DFT results

Within a photovoltaic cell's simulation (drift-diffusion, with HSE06's gap and AMSET on r2SCAN's bands), chalcopyrite CdSiAs2 is found to have a PV cell efficiency (lamp illumination) of 19.31 %, a PV cell fill factor in lamplight of 72 %, a short-circuit responsivity under the lamp spectrum of 473 mA/W and a V_oc under lamp light of 0.56 V.